Hf6Ti7B16 in Immm | r2SCAN | total spin moment per formula unit: 0.00 μB
LiMg2SbP in P3m1 | rev-vdW-DF2 | magnetic moment: 0.00 μB/formula unit